Compound  Symmetry  Functional  Main peak of electron energy loss by TDDFT [eV]
ScAl2B6  Pbam  time-dependent r2SCAN  21.8